Calculated properties

Compound & Space group & System & Theory & Result \\
\hline
AlPdPr & P$\bar{6}$2m & - & DFT-r2SCAN & Im ε$_{inter}$ at ħω = 3 eV 12; Im ε$_{inter}$ at ħω = 5 eV 8.5 \\
AlBiCdTe & R3m & mobile holes (h⁺) & HSE06 + spin-orbit coupling & maximum power factor per unit relaxation time (PF/τ) for Seebeck magnitudes ≥ 100 μV/K at 300 K 2.1 ×10¹⁰ W/(m K² s); maximum power factor per unit relaxation time (PF/τ) for Seebeck magnitudes ≥ 100 μV/K at 600 K 8.6 ×10¹⁰ W/(m K² s) \\